cubic MgO [Fm-3m, cubic], under +3% shear between [001] and [110] by r2SCAN meta-GGA → hole effective mass m_h* harmonically averaged over directions 0.916 m₀, energy difference ΔE with respect to the unstrained lattice 4.118 meV atom⁻¹, shear stress 4.762 GPa
hexagonal H4AsF [P63mc, hexagonal] by DFT (PBE) (remark: doubtful) → hole effective mass m_h* harmonically averaged over directions 4.180 m₀